compound, symmetry, case, functional, remark, result
amorphous In63Zn22Hf8Sn7 oxide, -, -, r²SCAN with HSE06's shift, a learned potential made the glass, refractive index at 633 nm 2.111
Rh3SnTi2, P-3m1, -, r2SCAN, -, nearest neighbours (Ti–Rh) 2.45 Å; nearest neighbours (Rh–Sn) 2.71 Å
Al2CaPd4Zn, R-3m, -, r2SCAN, -, colour CIELAB (L*) 84; colour CIELAB (a*) 0.00; colour CIELAB (b*) 12; colour CIELAB (C*) 12
HgLi4Mg2Tl, P-4m2, -, r2SCAN, -, unscreened plasma energy of free electrons 6.20 eV; least unscreened plasma energy over polarisations 5.82 eV; lowest plasmon 2.09 eV; width of clear window above plasmon 0.00 eV; plasmonic quality −ε1/ε2 at 633 nm 1.7; sunlight absorbed by an opaque piece 28 %
Na3CoO3, P-1, at 300 K, r²SCAN+U, -, lattice thermal conductivity within one 100 nm grain (a) 2.2 W/(m K); lattice thermal conductivity within one 100 nm grain (b) 2.6 W/(m K); lattice thermal conductivity within one 100 nm grain (c) 2.5 W/(m K)
Ag2InBS4, I-4, -, r2SCAN, -, rms displacement along one axis at 298 K (Ag) 0.168 Å; rms displacement along one axis at 298 K (In) 0.111 Å; rms displacement along one axis at 298 K (B) 0.100 Å; rms displacement along one axis at 298 K (S) 0.113 Å
"ZnS0.625Se0.375/ZnS0.875Te0.125 heterojunction, (110) orientation, at the in-plane lattice constant of ZnS0.875Te0.125", -, -, HSE06 with spin–orbit coupling, -, electron barrier from the first layer into the second -0.027 eV; hole barrier from the first layer into the second -0.221 eV; theoretical first layer's gap 2.869 eV; theoretical second layer's gap 2.621 eV
CdO6Sn5, P1, "Sb_Sn defect (site 3 of 5), 1 in every 15 substituted", HSE06+D3(BJ), -, theoretical gap between filled and empty levels 0.000 eV
As3B4P, P-4m2, temperature: 300, r2SCAN, -, lattice thermal conductivity along c at 300 K by the Boltzmann equation in r2SCAN 262.52 W/(m K)
CCuNO, Cm, -, DD-r²SCANH, -, theoretical smallest direct gap 5.350 eV
Ba2CrNbO6, Fm-3m, -, HSE06, -, electronic permittivity 4.96; refractive index 2.23; birefringence 0.000; reflectance below the gap 0.145; electronic polarisability 17.8 Å³ per formula unit
CaO6Sr2W, Pmmn, -, r2SCAN, -, field gradient Vzz (Sr) -2.68 ×10²¹ V/m²; field gradient's asymmetry (Sr) 0.95; quadrupole coupling size (Sr) 19.8 MHz; highest NQR line (Sr) 3.04 MHz; field gradient Vzz (Ca) -1.05 ×10²¹ V/m²; field gradient's asymmetry (Ca) 0.92